DFT results

r2SCAN meta-GGA gives the (110) surface of Yb2MgS4 (Fd-3m) (ending in half a plane of YbS2 over YbMgS2) a vacuum work function of 5.1 eV.

r2SCAN meta-GGA predicts that FeCu₄ZnAl₂ (P4/mmm) has a volume dependence of the magnetic moment, ∂ln m/∂ln V of 0.54.

vdW-DF2 gives a substitutional platinum impurity at the palladium site (Pt_Pd) (13-fold site) in Pd₃B (Pnma) (1/24 substitution) an electronic density of states near the Fermi level (within about 0.4 eV) of 0.381 states/eV per atom.

r2SCAN meta-GGA gives Ag₂MgPdF₆ (C2/m) a mean atomic volume of 13 A^3/atom.

r2SCAN meta-GGA gives VPt6Ga (P4/mmm) a ρλ figure of merit along the worst transport axis of 21.4 ×10⁻¹⁶ Ω m².

r²SCAN and r²SCAN+rVV10 predicts that SnSb₂Te₄ (R3̄m) has a static k value of 285.

r²SCAN with the coupling to phonons predicts that rock-salt LaO (Fm-3m) has an electronic heat capacity coefficient γel (r2SCAN functional) of 5.11 mJ/(mol K²).

r2SCAN meta-GGA gives RbTcF6 (Fm-3m) (+3% biaxial strain in the (110) plane) (remark: without LO-TO splitting) a top zone-centre optical mode of 666 cm^-1.

r2SCAN meta-GGA predicts that the (10-1) surface of CuWO3F2 (P21/m) (ending in 2 F over W) has a local magnetic moment of the topmost Cu atoms of 0.71 Bohr magnetons.

r²SCAN+U predicts that V4O3F9 (P1) has a mean atomic volume of 12 A^3/atom.

r²SCAN+U predicts that NiFeGaO₄ (P4₁22) (remark: without LO-TO splitting) has a top zone-centre optical mode of 721 cm^-1.

HISS predicts that Cu₂GaBS₄ (I4̄) has a calculated VBM–CBM gap of 3.5 eV.